Simulation summary

When Sr3In2Sn in Cmmm, #65 is calculated with DFT (r2SCAN), the n(In 5s) per atom summed over filled states is 1.6, the occupied In 5s band center relative to the Fermi level is -5.20 eV, the n(In 5p) per atom summed over filled states is 2.6, the occupied In 5p band center relative to the Fermi level is -1.33 eV, the n(Sn 5s) per atom summed over filled states is 1.7 and the occupied Sn 5s band center relative to the Fermi level is -6.90 eV.